Calculated properties

Be3ZnO4 (space group Pmn2_1, no. 31) was studied in r2SCAN, where its net magnetization equals 0.0 μ_B/atom.
CuSiO3·H2O dioptase was studied in SCAN, where its net magnetization equals 0.0 μ_B/atom.
Within MN15-L, FeCa2O3Br (space group P4/nmm, no. 129) (remark: not the ground state) is found to have a net magnetization of 0.7 μ_B/atom.
Within r2SCAN, CuPd2Y8 (space group C2/m, no. 12) is found to have a net magnetization of 0.0 μ_B/atom.
Within r2SCAN, AgRuO3 (space group Pmmm) is found to have a net magnetization of 0.0 μ_B/atom.
Cd2AsI (space group I-42d, no. 122) was studied in HSE06+D3, where its net magnetization equals 0.0 μ_B/atom.
Within r2SCAN, Sn2MnY (space group Pbam, no. 55) is found to have a net magnetization of 0.9 μ_B/atom.
Within r2SCAN+U+rVV10, CoOHCl (space group P6_3mc, no. 186) is found to have a net magnetization of 0.0 μ_B/atom.
Within r2SCAN, B-Nb2O5 (space group C2/c, no. 15) is found to have a net magnetization of 0.0 μ_B/atom.
Within PBEsol, Gd2Cu2AlGa5 (space group Amm2) is found to have a net magnetization of 1.4 μ_B/atom.
Within r2SCAN, InScLa6 (space group P4/mmm, no. 123) is found to have a net magnetization of 0.0 μ_B/atom.
Ag4MgLa3 (space group P4/mmm, no. 123) was studied in r2SCAN, where its net magnetization equals 0.0 μ_B/atom.
Within HSE06, InSI (space group I41/a) is found to have a net magnetization of 0.0 μ_B/atom.
MoF3 (space group Pm-3m, no. 221) was studied in LDA, where its net magnetization equals 0.0 μ_B/atom.
Co6Zr3P5 (space group Pmmn, no. 59) was studied in r2SCAN, where its net magnetization equals 0.0 μ_B/atom.
Ir5CoMnV (space group P4/mmm, no. 123) was studied in r2SCAN, where its net magnetization equals 0.2 μ_B/atom.
Within r2SCAN, MoAu2O4 (space group P4_2/mcm, no. 132) is found to have a net magnetization of 0.0 μ_B/atom.
Within r2SCAN+SOC, CdNi2Sc (space group Fm-3m, no. 225) (keeping the ScPd2Cd lattice) is found to have a net magnetization of 0.2 μ_B/atom.
Ni7B (space group Cmcm) was studied in r2SCAN (remark: the magnetic order is undecided), where its net magnetization equals 0.0 μ_B/atom.
Within r2SCAN, AgCrS2 (space group P63/mmc) is found to have a net magnetization of 0.0 μ_B/atom.
Within SOGGA, TiBa2LiO6 (space group Fm-3m, no. 225) (remark: doubtful: a missing or small moment may come from starting with too little spin, or none) is found to have a net magnetization of 0.0 μ_B/atom.
Within LDA, Mn4STe3 (space group R3m, no. 160) (remark: not the ground state) is found to have a net magnetization of 2.5 μ_B/atom.
Al3RhS6 (space group R3) was studied in rev-vdW-DF2, where its net magnetization equals 0.0 μ_B/atom.
TiAl8Sc7F48 (space group R-3, no. 148) was studied in r2SCAN (remark: the magnetic order is undecided), where its net magnetization equals 0.0 μ_B/atom.
TlBiNiCl6 (space group P312) was studied in r2SCAN+U+rVV10, where its net magnetization equals 0.0 μ_B/atom.
Within AM05, SnFeSi (space group I4/mmm, no. 139) is found to have a net magnetization of 0.1 μ_B/atom.
Within HSE06, LuMn2Sn2 (space group I4/mmm) (remark: not the ground state) is found to have a net magnetization of 0.0 μ_B/atom.
Sn2Au3Co3 (space group Pm, no. 6) (uniaxial strain ∥ [010]: +1%) was studied in HSE12s, where its net magnetization equals 0.0 μ_B/atom.
PdAgBr4 (space group C2/c, no. 15) was studied in r2SCAN+rVV10, where its net magnetization equals 0.0 μ_B/atom.
Within r2SCAN+rVV10, GdCl4 (space group C2/m, no. 12) is found to have a net magnetization of 0.0 μ_B/atom.
Within r2SCAN, Pd6NiSb2 (space group R-3m, no. 166) is found to have a net magnetization of 0.0 μ_B/atom.
Within r2SCANh, Mn5Mg6Li21N20 (space group P1, no. 1) (remark: the magnetic order is undecided) is found to have a net magnetization of 0.2 μ_B/atom.